compound & symmetry & method & remark & result \\
\hline
potassium thallium tin chloride K2Tl2SnCl6 & C2/m & r2SCAN+rVV10 shifted to the HSE06 gap & - & refractive index at 589 nm (at 32° from a) 1.91; refractive index at 589 nm (along b) 1.98; refractive index at 589 nm (at 51° from c) 2.00 \\
orthorhombic MgGeN2 & Pna21 & r2SCAN shifted to the HSE06 gap & - & refractive index at 589 nm (along a) 2.15; refractive index at 589 nm (along b) 2.13; refractive index at 589 nm (along c) 2.15 \\
Ag2NiVS4 & P-42m & r2SCAN shifted to the HSE06 gap & - & refractive index at 589 nm (across c) 3.53; refractive index at 589 nm (along c) 2.50 \\
BiClP & C2/m & r2SCAN shifted to the HSE06 gap+SOC & - & refractive index at 589 nm (nearly perpendicular to the ab plane) 3.37; refractive index at 589 nm (along b) 4.25; refractive index at 589 nm (at 5° from a) 4.46 \\
sodium barium neptunium bromide NaBaNpBr6 & P-31c & r2SCAN+rVV10 shifted to the HSE06 gap & - & refractive index at 589 nm (across c) 1.76; refractive index at 589 nm (along c) 1.74 \\
CdSb2 & Pna21 & r2SCAN+rVV10 shifted to the HSE06 gap & - & refractive index at 589 nm (along a) 4.35; refractive index at 589 nm (along b) 4.83; refractive index at 589 nm (along c) 4.60 \\
SrScBS4 & P21/m & r2SCAN shifted to the HSE06 gap & - & refractive index at 589 nm (at 35° from c) 2.49; refractive index at 589 nm (along b) 2.56; refractive index at 589 nm (at 18° from a) 2.61 \\
Au6Al intermetallic & R-3 & r2SCAN & doubtful & refractive index at 589 nm 1.239 \\
Br4CeH2Nd & P-6m2 & r2SCAN+rVV10 shifted to the HSE06 gap & - & refractive index at 589 nm (across c) 1.94; refractive index at 589 nm (along c) 1.87 \\
CI14Zr6 & Cmce & r2SCAN+rVV10 shifted to the HSE06 gap & - & refractive index at 589 nm (along a) 3.74; refractive index at 589 nm (along b) 3.21; refractive index at 589 nm (along c) 3.72 \\
C14H14O4 & P21 & r2SCAN+rVV10 shifted to the HSE06 gap & - & refractive index at 589 nm (at 33° from c) 1.63; refractive index at 589 nm (along b) 1.69; refractive index at 589 nm (at 36° from a) 1.79 \\
terbium orthochromite & Pnma & r2SCAN+U shifted to the HSE06 gap & - & refractive index at 589 nm (along a) 2.16; refractive index at 589 nm (along b) 2.13; refractive index at 589 nm (along c) 2.15 \\